MgCuO₂ (space group Cm) was studied in MACE-MPA-0 (machine-learned potential), where its conventional cell volume equals 384.2 Å³ and its number of atoms in the cell equals 32.

K₂TiS₃ (space group Amm2) was studied in r2SCAN, where its conventional cell volume (36 atoms) equals 972.7 Å³.

hexagonal Y₂O₂S was studied in PET-OMat-S (machine-learned potential), where its conventional cell volume equals 82.90 Å³ and its number of formula units Z equals 1.

Na₃Sn₂ClF₆ (space group R3̄c) was studied in MS2, where its conventional cell volume (hexagonal axes) equals 1220 Å³ and its number of formula units Z equals 6.

AgGaO₂ (space group Pna2₁) was studied in PBEsol, where its conventional cell volume (16 atoms) equals 214.7 Å³ and its volume per atom equals 13.42 Å³.

Ta₄WC₅ (space group I4/m) was studied in PBE, where its conventional cell volume equals 221.0 Å³ and its number of atoms in the cell equals 20.

Within r2SCAN, ThCu₂ (space group P6/mmm) is found to have a conventional cell volume of 57.50 Å³, a number of formula units Z of 1 and a volume per atom of 19.17 Å³.

Pt₂ZrSe₄ (space group P2₁/m) was studied in r²SCAN+rVV10, where its conventional cell volume (Z = 10) equals 1539 Å³ and its volume per atom equals 21.98 Å³.

Within r²SCAN+rVV10, beta-Sr2SiO4 (space group P21/c) is found to have a conventional cell volume of 386.1 Å³ and a number of formula units Z of 4.

Within r²SCAN+U+rVV10, WOBr3 (space group P42/mnm) is found to have a conventional cell volume (20 atoms) of 507.2 Å³.

Within optB88-vdW, CaPd₂P₂ (space group I4/mmm) is found to have a conventional cell volume of 172.3 Å³, a number of formula units Z of 2 and a volume per atom of 17.23 Å³.

Within rVV10, SiBr₄ (space group I4̄2m) is found to have a conventional cell volume of 326.6 Å³ and a number of formula units Z of 2.

Within r2SCAN, LuAg₄Zn₂ (space group I4/mmm) is found to have a conventional cell volume of 248.2 Å³, a number of formula units Z of 2 and a volume per atom of 17.73 Å³.

AuAl (space group Pnma) was studied in rVV10, where its conventional cell volume (Z = 4) equals 145.1 Å³.

Ni2AuGa2 (space group P4/mbm) was studied in r2SCAN, where its conventional cell volume (10 atoms) equals 132.9 Å³.

erbium aluminum garnet (Er₃Al₅O₁₂) was studied in PBE, where its conventional cell volume (Z = 8) equals 1749 Å³ and its volume per atom equals 10.93 Å³.

V₃GaN (space group Cmcm) was studied in r2SCAN, where its conventional cell volume equals 235.0 Å³ and its number of formula units Z equals 4.

Sc₄InN₅ (space group I4/mmm) was studied in PBE, where its conventional cell volume equals 236.3 Å³ and its number of formula units Z equals 2.

Within r2SCAN, Ca₂NiAg (space group P2/m) is found to have a conventional cell volume (32 atoms) of 822.1 Å³.

Sc3HfO (space group Pm-3m) was studied in PBEsol, where its conventional cell volume (Z = 1) equals 88.15 Å³.

face-centered cubic Pd was studied in vdW-DF-cx, where its conventional cell volume equals 58.48 Å³ and its number of atoms in the cell equals 4.

BCT-ZnO was studied in r2SCAN, where its conventional cell volume (8 atoms) equals 98.72 Å³ and its volume per atom equals 12.34 Å³.

NiPt2F8 (space group C2/m) was studied in r²SCAN+U, where its conventional cell volume equals 278.3 Å³ and its number of formula units Z equals 2.

CrV₃O₆ (space group P1) was studied in r²SCAN+U, where its conventional cell volume (10 atoms) equals 100.3 Å³.